Calculated properties

When electron transport in rhombohedral Sr3InRhO6 (strontium indium rhodium oxide) (R-3c, rhombohedral) is calculated with r2SCAN+SOC, the highest power factor over relaxation time (300 K) is 2.7 ×10¹⁰ W/(m K² s), the highest power factor over relaxation time (600 K) is 6.8 ×10¹⁰ W/(m K² s) and the highest power factor over relaxation time (900 K) is 10 ×10¹⁰ W/(m K² s).
When CrNiIr2 (I4/mmm) is calculated with r2SCAN+SOC, the orbital moments (spins along c, Ni) is 0.050 μB and the orbital moments (spins along a, Cr) is 0.036 μB.
We ran HSE06+SOC on hole carriers in monoclinic SrTaF7 (strontium tantalum fluoride) (P21/m, monoclinic) (remark: The holes are so heavy that they may hop rather than move in bands, which the calculation assumes) and found that its highest power factor over relaxation time (300 K) is 8.2 ×10¹⁰ W/(m K² s), its highest power factor over relaxation time (600 K) is 15 ×10¹⁰ W/(m K² s) and its highest power factor over relaxation time (900 K) is 15 ×10¹⁰ W/(m K² s).
We ran r²SCAN on a neutral Fe vacancy (VFe) in cubic CoFeRh4S8 (cobalt iron rhodium sulfide) (F-43m, cubic) (under iron-rich conditions) and found that its unrelaxed formation energy is 1.33 eV and its change of net moment is -2 μB.
When bcc Ta(110)/fluorite CaF2(111) is calculated with r2SCAN+rVV10 with HSE06 band edges (remark: this method failed a lab check: a barrier's change between two metals on one substrate), the electron barrier is 2.92 eV and the hole barrier is 6.58 eV.
When monoclinic intermetallic Ba2Mg3Cu2 (C2/m, monoclinic) is calculated with r²SCAN, the energy of formation is -0.03 eV per atom.
We ran r²SCAN on YPd7P2 (I4/mmm) and found that its interband ε2 (3 eV) is 13 and its interband ε2 (5 eV) is 9.1.
We ran r²SCAN on tetragonal intermetallic ZrNi2Ir (P4/mmm, tetragonal) and found that its permittivity at 633 nm (ε1) is 21 and its permittivity at 633 nm (ε2) is 36.